DFT results

## Ca6Au5Ga in Immm
DFT-r2SCAN results
reflectivity at 450 nm: 31 %
reflectivity at 550 nm: 61 %
reflectivity at 633 nm: 78 %
reflectivity at 650 nm: 80 %